triclinic CuC2NH2Br (P-1), free holes / r²SCAN + spin-orbit coupling (remark: The undoped crystal's own electrons and holes change the coefficient by 10 μV/K or more up to 10¹⁹ per cm³ at 900 K, and the second set's often at heavier doping and lower temperature too. Those values hang on the gap, and on giving electrons and holes the same relaxation time. r2SCAN usually makes a gap too narrow. HSE06 gives these bands a gap of 2.04 eV) / max. power factor/τ (T = 300 K): 15 ×10¹⁰ W/(m K² s) / max. power factor/τ (T = 600 K): 20 ×10¹⁰ W/(m K² s) / max. power factor/τ (T = 900 K): 20 ×10¹⁰ W/(m K² s)
cubic CoP3 (Im-3), conduction-band electrons / r²SCAN + spin-orbit coupling (remark: The undoped crystal's own electrons and holes change the coefficient by 10 μV/K or more up to 10²⁰ per cm³ at 300 K, up to 10²¹ at 600 K and up to 10²¹ at 900 K, and the second set's often at heavier doping and lower temperature too. Those values, of which some even have their sign reversed, hang on the overlap, and on giving electrons and holes the same relaxation time. r2SCAN can close a real gap. HSE06 gives these bands a gap of 0.17 eV) / max. power factor/τ (T = 300 K): 24 ×10¹⁰ W/(m K² s) / max. power factor/τ (T = 600 K): 54 ×10¹⁰ W/(m K² s) / max. power factor/τ (T = 900 K): 66 ×10¹⁰ W/(m K² s)
CuScSeS (C2/m), electrons / HSE06 + spin-orbit coupling / max. power factor/τ (T = 300 K): 13 ×10¹⁰ W/(m K² s) / max. power factor/τ (T = 600 K): 33 ×10¹⁰ W/(m K² s) / max. power factor/τ (T = 900 K): 62 ×10¹⁰ W/(m K² s)
tetragonal Ag2MgSiTe4 (I-42m), free holes / r²SCAN + spin-orbit coupling (remark: The undoped crystal's own electrons and holes change the coefficient by 10 μV/K or more up to 10¹⁸ per cm³ at 900 K, and the second set's often at heavier doping and lower temperature too. Those values hang on the gap, and on giving electrons and holes the same relaxation time. r2SCAN usually makes a gap too narrow. HSE06 gives these bands a gap of 1.22 eV) / maximum power factor per unit relaxation time (PF/τ) for Seebeck magnitudes ≥ 100 μV/K at 300 K: 5.7 ×10¹⁰ W/(m K² s) / maximum power factor per unit relaxation time (PF/τ) for Seebeck magnitudes ≥ 100 μV/K at 600 K: 30 ×10¹⁰ W/(m K² s)